{"compound": "orthorhombic AsSeS", "space_group": "Fdd2", "method": "r²SCAN", "formation energy [eV/atom]": -0.1}
{"compound": "Co(ClO4)2", "space_group": "R-3", "method": "r²SCAN+rVV10", "formation energy [eV/atom]": -0.2}
{"compound": "monoclinic Ba4AlSi3", "space_group": "C2/m", "method": "r²SCAN", "formation energy [eV/atom]": -0.5}
{"compound": "anatase TiO2", "space_group": "I4_1/amd", "method": "LAK", "remark": "doubtful: it includes the strain energy of another functional's geometry", "formation energy [eV/atom]": -3.4, "observed": "formation enthalpy = -218.1 kcal/mol (anatase, 298 K)"}